Crystal & Symmetry & Method & Result \\
\hline
Rb2CdSiO4 & C222_1 & r²SCAN & volume of the unit cell (Z = 16) 2100 Å³ \\
ordered GaSb0.75As0.25 & Pmm2 & SevenNet-l3i5 (machine-learned potential) & volume of the unit cell 223.2 Å³; number of atoms in the cell 8 \\
CsReCl4 & P4/mmm & r²SCAN+rVV10 & volume of the unit cell (12 atoms) 460.1 Å³ \\
Zr5Ta & P-62m & EAM (force field) & volume of the unit cell (6 atoms) 134.2 Å³; volume per atom 22.36 Å³ \\
Zn3Se2Te & P3m1 & sX-LDA & volume of the unit cell (Z = 1) 146.6 Å³ \\
HgIn4As4Se & R3m & r²SCANh & volume of the unit cell (hexagonal axes) 853.2 Å³; number of atoms in the cell 30 \\
CrTa4NbSi6 & P2/m & HISS & volume of the unit cell 198.8 Å³; number of atoms in the cell 12; volume per atom 16.57 Å³ \\
Ti2ZrCo3 & P4/mmm & GGA-PBEsol & volume of the unit cell (6 atoms) 80.78 Å³ \\
Zn2Si2PSbAs2 & C2 & HSE & volume of the unit cell 355.8 Å³; number of atoms in the cell 16 \\
BaHfSb2O8 & P-3m1 & SCAN & volume of the unit cell 211.6 Å³; number of formula units Z 1 \\
Hg2Cd4Se5Te & P3m1 & GGA-PBEsol & volume of the unit cell 353.6 Å³; number of formula units Z 1 \\
Zn2PBr & I-42d & PET-OMat-S (machine-learned potential) & volume of the unit cell 390.4 Å³; number of atoms in the cell 16 \\
GeSi5C6 & P31m & r²SCAN & volume of the unit cell 127.0 Å³; number of formula units Z 1 \\
LiAuC2 & P-6m2 & HSEsol & volume of the unit cell 63.77 Å³; number of atoms in the cell 4 \\
InGaAl2SbAs3 & Cm & GGA-PBEsol & volume of the unit cell 407.8 Å³; number of formula units Z 2; volume per atom 25.49 Å³ \\
Pb2Ti2O5 & P4/mmm & PBEsol+U & volume of the unit cell (Z = 1) 123.1 Å³ \\